First-principles data

When cubic NaCaAs (F$\bar{4}$3m) is calculated with r2SCAN+rVV10, the formation energy from the elements is -1.04 eV/atom.

When zinc-blende AlP (F-43m) is calculated with PBEsol, the formation energy from the elements is -0.57 eV/atom. Experiment gives it a formation enthalpy of -166.5 kJ/mol (single crystal, 298 K).

When cubic strontium chloride is calculated with LDA, the formation energy from the elements is -2.73 eV/atom. In the lab, SrCl2 (Fm-3m) shows a formation enthalpy of -828 kJ/mol (standard enthalpy, from Born-Haber cycle data).

When PNCl2 (Pna21) is calculated with rev-vdW-DF2, the formation energy from the elements is -0.64 eV/atom. Experiment gives P3N3Cl6 (Pnma) a formation enthalpy of -194.1 kcal/mol (relative to white phosphorus).